compound, symmetry, method, remark, result
orthorhombic MgCd2S3, Imm2, r2SCAN meta-GGA, signs depend on the cell's orientation, SHG tensor component d31 -9.08 pm/V; SHG tensor component d32 8.99 pm/V; SHG tensor component d33 0.14 pm/V
orthorhombic FeAsP, Pmn2_1, r2SCAN meta-GGA, signs depend on the cell's orientation, SHG tensor component d32 39.7 pm/V; SHG tensor component d31 34.7 pm/V; SHG tensor component d33 28.1 pm/V